Simulation summary

* MgIn2SeSTe2 (Pc): HSE E_rel (reference: P1 ordering, 67% unlike pairs) 12.46 meV atom⁻¹